First-principles data

Task: estimate the PBEsol result for Ru3Ag [P4/mmm].
Answer: unit-cell volume (Z = 1) 56.65 Å³

Q: What does r2SCAN give for ε-Fe₃Ge?
A: The volume of the conventional unit cell is 98.01 Å³ and the number of atoms in the cell is 8.

Task: estimate the MACE-MPA-0 (machine-learned potential) result for CdZnGa₄O₈ [No. 216].
Answer: unit cell volume (56 atoms) 635.9 Å³

Q: What does PET-MAD-S 1.6 (machine-learned potential) give for Rb4GaTaF12 [P-3m1]?
A: The unit cell volume is 305.4 Å³, the number of formula units Z is 1 and the volume per atom is 16.97 Å³.

Task: estimate the PBEsol result for V3MoO6 [R3].
Answer: conventional cell volume (hexagonal axes) 290.2 Å³ and number of formula units Z 3

Task: estimate the r2SCAN result for Na₂Li₂ZrO₄ [No. 12].
Answer: volume of the conventional unit cell 216.7 Å³ and number of atoms in the cell 18

Task: estimate the optB88-vdW result for Zr2VCo2Cu [C2/m].
Answer: unit cell volume 175.6 Å³, number of formula units Z 2 and volume per atom 14.63 Å³

Q: What does PBEsol give for Ca₂RhAlO₆ [No. 12] (remark: doubtful)?
A: The volume of the unit cell is 212.1 Å³ and the number of atoms in the cell is 20.

Task: estimate the r²SCAN+rVV10 result for VBr₂ [No. 164].
Answer: cell volume V 76.54 Å³ and number of formula units Z 1

Q: What does BLYP give for bcc Rb (remark: doubtful: the pseudopotential, basis or grid may have caused an error)?
A: The cell volume is 155.4 Å³ and the number of atoms in the cell is 2.

Q: What does r2SCAN give for Ba₄Th₃O₁₀ [No. 61]?
A: The unit cell volume is 1291 Å³ and the number of formula units Z is 4.

Q: What does HSE06 give for Ga₂AlBP₄ [No. 111]?
A: The volume of the conventional unit cell (Z = 1) is 143.6 Å³.

Q: What does r2SCAN give for Zr₄Zn₂S [No. 12]?
A: The cell volume (14 atoms) is 271.7 Å³.

Task: estimate the PBE result for MgPtSn [F-43m].
Answer: unit cell volume 257.0 Å³ and number of formula units Z 4

Task: estimate the HSE06 result for Ba₃Cd₂O₄Br₂ [No. 139].
Answer: unit cell volume (Z = 2) 475.9 Å³

Task: estimate the MACE-MPA-0 (machine-learned potential) result for CaCu₂In [No. 166].
Answer: conventional cell volume (hexagonal axes, Z = 3) 256.3 Å³

Task: estimate the r²SCANh result for Cu₈In₇RhSe₈S₈ [No. 5].
Answer: unit cell volume 1426 Å³ and number of formula units Z 2

Q: What does PBEsol give for SrMgZn₄P₄ [No. 12]?
A: The cell volume V is 371.4 Å³ and the number of atoms in the cell is 20.

Q: What does PBEsol give for Li₄TaBiNb₂O₁₂ [No. 146]?
A: The volume of the unit cell (hexagonal axes) is 645.0 Å³ and the number of formula units Z is 3.

Task: estimate the r2SCAN result for CrRhPt₁₄ [No. 123].
Answer: unit cell volume 241.4 Å³, number of atoms in the cell 16 and volume per atom 15.09 Å³

Task: estimate the PBEsol result for Hf₃TiC₄ [No. 221].
Answer: volume of the conventional unit cell 93.66 Å³ and number of formula units Z 1

Task: estimate the r²SCAN+rVV10 result for Ni₃As₂ [No. 187].
Answer: unit cell volume 65.30 Å³ and number of formula units Z 1

Task: estimate the HSE06+D3 result for BiInO3 [Pnma].
Answer: unit cell volume (Z = 4) 266.2 Å³ and volume per atom 13.31 Å³

Q: What does Stillinger-Weber (force field) give for Cd₃HgS₃Se [No. 8]?
A: The unit cell volume is 409.7 Å³ and the number of formula units Z is 2.